Compound, Symmetry, Method, Quadrupole coupling size (Cu) [MHz], Highest NQR line (Cu) [MHz]
orthorhombic Zn₁₀Cu₂Sc, Fmmm, DFT-r2SCAN, 8.10, 4.26